Computed values

formula & space group & theory & result \\
\hline
Sn2Cd2As3P & C2 & r2SCAN+rVV10 & unit-cell volume 435.7 Å³; number of formula units Z 2 \\
ZnZr2O & Cmcm & HSE06 & unit cell volume (16 atoms) 246.5 Å³; volume per atom 15.41 Å³ \\
Al3BNP3 & Cm & HSE06 & volume of the unit cell (16 atoms) 248.4 Å³ \\
Pd4S & P-421c & PBEsol & cell volume 144.2 Å³; number of atoms in the cell 10; volume per atom 14.42 Å³ \\